formula & space group & theory & remark & result \\
\hline
trigonal In2GaP3 & P3m1 & PBEsol & - & volume of the conventional unit cell 141.6 Å³; number of formula units Z 1 \\
ZnAl2Te4 & I-4 & r2SCAN & - & unit cell volume 434.8 Å³; number of atoms in the cell 14 \\
Zr4PtCu & I422 & BEEF-vdW & - & volume of the conventional unit cell 239.5 Å³; number of atoms in the cell 12 \\
rhombohedral ordered Mg0.5Hg0.5S & R3m & r2SCAN & - & volume of the unit cell (hexagonal axes) 291.5 Å³; number of atoms in the cell 12; volume per atom 24.29 Å³ \\
rhombohedral SrIrZnSn & R3m & r2SCAN & - & unit-cell volume (hexagonal axes, Z = 3) 289.7 Å³ \\
Hf3MoC4 & Cmmm & HSE06 & - & unit cell volume 188.0 Å³; number of atoms in the cell 16 \\
tetragonal calcium tellurate & I4_1/a & PBEsol & - & cell volume (Z = 4) 311.8 Å³; volume per atom 12.99 Å³ \\
karrooite (MgTi2O5) & Cmcm & r2SCAN+U & - & volume of the conventional unit cell (32 atoms) 364.5 Å³ \\
tetragonal CdCoOS & P4/nmm & r2SCAN & doubtful & conventional cell volume 127.7 Å³; number of atoms in the cell 8 \\
tetragonal NdZn2Al2 & I4/mmm & r2SCAN & - & unit-cell volume 189.8 Å³; number of atoms in the cell 10; volume per atom 18.98 Å³ \\
fcc cobalt & - & EAM (force field) & - & volume of the conventional unit cell (4 atoms) 45.28 Å³ \\
monoclinic LuZrGe4 & Pm & PBEsol & doubtful: it relaxed to a cell whose proportions differ from the given one's by over 8% & unit cell volume 110.6 Å³; number of formula units Z 1; volume per atom 18.44 Å³ \\